formula; space group; functional; near-Fermi-level density of states (DOS, window half-width ≈ 0.4 eV) [states/eV per atom]; maximum local spin moment [μB]; max. abs. orbital moment on a single atom [μB]
Mn2Zn3Zr; P4/mmm; rVV10+SOC; 0.702; 3.342; 0.010